Within r²SCAN, K2Mo2O7 (P-1) is found to have a c_V(298 K) of 0.551 J/g·K. Within r²SCAN, KClF6 (R-3) is found to have a c_V(298 K) of 0.909 J/g·K. Within r²SCAN, CaPdP2O7 (Imma) is found to have a c_V(298 K) of 0.562 J/g·K. Within r²SCAN, MgSeO3·2H2O (P21/c) is found to have a c_V(298 K) of 0.837 J/g·K. LiSmO2 (P21/c) was studied in r²SCAN, where its c_V(298 K) equals 0.416 J/g·K. Within r²SCAN+rVV10, K3AuO (Pm-3m) is found to have a c_V(298 K) of 0.361 J/g·K. Ba(OH)2·H2O (Pmc21) was studied in r²SCAN+rVV10, where its c_V(298 K) equals 0.603 J/g·K. GeAsP (P21) was studied in r²SCAN+rVV10, where its c_V(298 K) equals 0.377 J/g·K. Within r²SCAN+rVV10, Ca5GeSe6 (C2/m) is found to have a c_V(298 K) of 0.383 J/g·K. DyNi(SO4)(OH)3 (Pnma) was studied in r²SCAN+U, where its c_V(298 K) equals 0.520 J/g·K. Within r²SCAN, Ti3GeO8 (C222) is found to have a c_V(298 K) of 0.629 J/g·K. Within r²SCAN, Mg5Se4S (Immm) is found to have a c_V(298 K) of 0.497 J/g·K.